Fe3PtAl4 (No. 47) was studied in r²SCAN, where its resistivity times mean free path along worst axis equals 81.4 ×10⁻¹⁶ Ω m².